Computed values

Task: estimate the DFT (r2SCAN) result for ReRuP (space group Pnma, No. 62).
Answer: TDDFT reflectance at 58.4 nm 42.3 %, TDDFT reflectance at 30.4 nm 0.69 %, absorption length at 58.4 nm (TDDFT) 5.2 nm and absorption length at 30.4 nm (TDDFT) 27.4 nm